First-principles data

| formula | symmetry | functional | result |
|---|---|---|---|
| Hf2VNi9 | P4/mmm | r2SCAN | smallest nickel–nickel separation d_min 2.50 Å; nearest-neighbour V–Ni distance 2.50 Å; nearest-neighbour Hf–Ni distance 2.58 Å |
| CsFeI3 | C2/c | r²SCAN+U+rVV10 | nearest-neighbour Fe–I distance 2.81 Å; nearest-neighbour Cs–I distance 4.03 Å |
| TlZnCrF6 | P312 | r²SCAN+U | nearest-neighbour Cr–F distance 1.92 Å; nearest-neighbour Zn–F distance 2.04 Å; nearest-neighbour Tl–F distance 2.78 Å |
| LiBaBi | P6_3/mmc | r²SCAN+rVV10 | nearest-neighbour Li–Bi distance 2.88 Å; nearest-neighbour Li–Ba distance 3.68 Å |
| CaY2Mg | P4/mmm | r2SCAN | nearest-neighbour Y–Mg distance 3.24 Å; smallest calcium–calcium separation d_min 3.79 Å |
| Sr2CaCu4O8 | Cmmm | r2SCAN | nearest-neighbour Cu–O distance 1.80 Å; nearest-neighbour Ca–O distance 2.43 Å; nearest-neighbour Sr–O distance 2.68 Å |
| K2PuBr5 | Pnma | r²SCAN+U | nearest-neighbour Pu–Br distance 2.91 Å; nearest-neighbour K–Br distance 3.33 Å |
| ScNi6B4 | I-42m | r2SCAN | smallest boron–boron separation d_min 1.79 Å; nearest-neighbour Ni–B distance 2.02 Å; nearest-neighbour Sc–Ni distance 2.59 Å |
| LiAc4CuO8 | Cmmm | r2SCAN | nearest-neighbour Cu–O distance 1.89 Å; nearest-neighbour Li–O distance 2.24 Å; nearest-neighbour Ac–O distance 2.46 Å |
| Li2SbBr6 | Pnnm | r²SCAN+rVV10 | nearest-neighbour Li–Br distance 2.66 Å; nearest-neighbour Sb–Br distance 2.69 Å |
| CeV2Al20 | Fd-3m | r2SCAN | nearest-neighbour V–Al distance 2.56 Å; smallest aluminum–aluminum separation d_min 2.70 Å; nearest-neighbour Ce–Al distance 3.12 Å |
| Rb2Sn3Cl8 | C2/m | r²SCAN+rVV10 | nearest-neighbour Sn–Cl distance 2.66 Å; nearest-neighbour Rb–Cl distance 3.23 Å |
| RbNaCeF6 | P-31c | r2SCAN | nearest-neighbour Ce–F distance 2.17 Å; nearest-neighbour Na–F distance 2.30 Å; nearest-neighbour Rb–F distance 2.84 Å |
| Sc5Ir4Zn | P4/mmm | r2SCAN | nearest-neighbour Sc–Ir distance 2.77 Å; nearest-neighbour Sc–Zn distance 2.87 Å |
| Ir2InGa2 | I4/mmm | r2SCAN | nearest-neighbour Ir–Ga distance 2.54 Å; nearest-neighbour Ir–In distance 2.91 Å |
| Zr2CuAu | Pmma | r2SCAN | nearest-neighbour Cu–Au distance 2.81 Å; nearest-neighbour Zr–Au distance 2.83 Å; nearest-neighbour Zr–Cu distance 2.84 Å |